Calculations on Fe4Rh5 (#139) with r2SCAN yield an energy above hull of 142 meV/atom, a cohesive energy of 5.16 eV/atom, a states at Fermi level of 0.81 per eV per atom, an unenhanced Sommerfeld coefficient of 17.10 mJ/(mol K²) and a density of 10.19 g/cm³.

Calculations on Sr3InP (#12) with r2SCAN+rVV10 yield an energy above hull of 70 meV/atom, a cohesive energy of 3.22 eV/atom, a states at Fermi level of 0.33 per eV per atom, an unenhanced Sommerfeld coefficient of 3.90 mJ/(mol K²) and a density of 3.69 g/cm³.

Calculations on SrScRh2 (#123) with r2SCAN yield an energy above hull of 99 meV/atom, a cohesive energy of 4.74 eV/atom, a states at Fermi level of 0.45 per eV per atom, an unenhanced Sommerfeld coefficient of 4.20 mJ/(mol K²) and a density of 7.19 g/cm³.

Calculations on Ca2InGa2 (#65) with r2SCAN yield an energy above hull of 70 meV/atom, a cohesive energy of 2.97 eV/atom, a states at Fermi level of 0.41 per eV per atom, an unenhanced Sommerfeld coefficient of 4.80 mJ/(mol K²) and a density of 4.56 g/cm³.

With r2SCAN, we obtain for Ti2Bi (#63) an energy above hull of 72 meV/atom, a cohesive energy of 4.06 eV/atom, a states at Fermi level of 0.78 per eV per atom, an unenhanced Sommerfeld coefficient of 5.52 mJ/(mol K²), a density of 8.59 g/cm³ and a formation energy with spin-orbit coupling of -0.140 eV/atom.

With r2SCAN, we obtain for Y2MgCu16 (R3m) an energy above hull of 18 meV/atom, a cohesive energy of 3.93 eV/atom, a states at Fermi level of 0.45 per eV per atom, an unenhanced Sommerfeld coefficient of 19.9 mJ/(mol K²) and a density of 7.77 g/cm³.

With r2SCAN, we obtain for Y2PtCu (Pmc21) an energy above hull of 0.0 meV/atom, a cohesive energy of 5.29 eV/atom, a states at Fermi level of 0.59 per eV per atom, an unenhanced Sommerfeld coefficient of 5.60 mJ/(mol K²), a density of 8.29 g/cm³ and a formation energy with spin-orbit coupling of -0.823 eV/atom.

Calculations on MgNi3P2 (#12) with r2SCAN yield an energy above hull of 0.0 meV/atom, a cohesive energy of 4.35 eV/atom, a states at Fermi level of 0.43 per eV per atom, an unenhanced Sommerfeld coefficient of 6.06 mJ/(mol K²) and a density of 5.83 g/cm³.

Calculations on YCuAu4Ga2 (#166) with r2SCAN yield an energy above hull of 60 meV/atom, a cohesive energy of 3.84 eV/atom, a states at Fermi level of 0.32 per eV per atom, an unenhanced Sommerfeld coefficient of 6.00 mJ/(mol K²), a density of 12.41 g/cm³ and a formation energy with spin-orbit coupling of -0.424 eV/atom.

With r2SCAN, we obtain for Y6Cu2Al (#71) an energy above hull of 4 meV/atom, a cohesive energy of 4.23 eV/atom, a states at Fermi level of 0.76 per eV per atom, an unenhanced Sommerfeld coefficient of 16.11 mJ/(mol K²) and a density of 4.86 g/cm³.

Calculations on MgPd4Zn2Ge (#123) with r2SCAN yield an energy above hull of 54 meV/atom, a cohesive energy of 3.66 eV/atom, a states at Fermi level of 0.36 per eV per atom, an unenhanced Sommerfeld coefficient of 6.88 mJ/(mol K²) and a density of 9.31 g/cm³.

With r2SCAN, we obtain for Mg4Ga2Bi (I-4m2) an energy above hull of 111 meV/atom, a cohesive energy of 2.23 eV/atom, a states at Fermi level of 0.23 per eV per atom, an unenhanced Sommerfeld coefficient of 3.71 mJ/(mol K²), a density of 4.60 g/cm³ and a formation energy with spin-orbit coupling of -0.100 eV/atom.

With r2SCAN, we obtain for ZrNi6Ga6 (#71) an energy above hull of 13 meV/atom, a cohesive energy of 4.36 eV/atom, a states at Fermi level of 0.54 per eV per atom, an unenhanced Sommerfeld coefficient of 16.6 mJ/(mol K²) and a density of 8.44 g/cm³.

Calculations on BaPt2InGa (#129) with r2SCAN yield an energy above hull of 2 meV/atom, a cohesive energy of 4.58 eV/atom, a states at Fermi level of 0.50 per eV per atom, an unenhanced Sommerfeld coefficient of 5.85 mJ/(mol K²), a density of 10.51 g/cm³ and a formation energy with spin-orbit coupling of -0.823 eV/atom.

Calculations on Gd2Co7 (#194) with r2SCAN yield an energy above hull of 4 meV/atom, a cohesive energy of 4.64 eV/atom, a states at Fermi level of 1.07 per eV per atom, an unenhanced Sommerfeld coefficient of 22.68 mJ/(mol K²) and a density of 9.24 g/cm³.

Calculations on Hf3GeB (#63) with r2SCAN yield an energy above hull of 69 meV/atom, a cohesive energy of 6.51 eV/atom, a states at Fermi level of 0.49 per eV per atom, an unenhanced Sommerfeld coefficient of 5.75 mJ/(mol K²), a density of 11.77 g/cm³ and a formation energy with spin-orbit coupling of -0.686 eV/atom.